First-principles data

## tantalum mononitride (P-62m, #189)
r2SCAN results
volume of the conventional unit cell (Z = 3): 68.16 Å³